## tetragonal Ga<sub>5</sub>NAs<sub>4</sub> (space group I-4, no. 82)
HSE results
unit-cell volume: 399.3 Å³
number of atoms in the cell: 20

## monoclinic NbCrYO<sub>7</sub> (space group P2/c, no. 13)
r²SCAN+rVV10 results
volume of the unit cell: 294.8 Å³
number of formula units Z: 2